Computed values

Q: What does hybrid DFT (HSE06) give for In2SeBr2Cl2 (space group Fmmm)?
A: The average Br nearest-neighbor distance is 2.596 Å.